First-principles data

NiPt₃B₂(010) in C2/m, terminated by NiPt₃B₂ over NiPt₃B₂ by r²SCAN -> surface energy per unit area 1.81 J m⁻²
TcAs₄(001) in P-1 by r²SCAN -> surface energy per unit area 0.74 J m⁻²
V3W2Re2Os2Al in I4/mmm, (107) surface by r²SCAN -> surface energy per unit area 3.51 J m⁻²
K₄UO₂(PO₄)₂(100) in P4₂/nmc by r²SCAN -> surface energy per unit area 0.61 J m⁻²
SmBr3 in Cmcm, (001) surface by r²SCAN+rVV10 -> surface energy per unit area 0.24 J m⁻²
Fe₄Co₅(310) in I4/mmm by r²SCAN -> surface energy per unit area 2.88 J m⁻²
MgZn4Se5 in I-4, (132) surface by r²SCAN+rVV10 -> surface energy per unit area 0.57 J m⁻²
MgFeGaO4 in P4122, (112) surface by r²SCAN+U -> surface energy per unit area 1.69 J m⁻²
RbHgBr₃(001) in C2/m, film 5.1 angstroms in thickness by PBEsol -> surface energy per unit area 0.06 J m⁻²
Mn2GeSi in P21, (021) surface by r²SCAN -> surface energy per unit area 1.37 J m⁻²
Sc₄InBiN₂(11-20) in P-6m2, film 8.2 angstroms in thickness by LDA (remark: doubtful: it includes the strain energy of another functional's geometry) -> surface energy per unit area 1.51 J m⁻²
Mg3N2 in Pbcn, (310) surface by r²SCAN -> surface energy per unit area 1.63 J m⁻²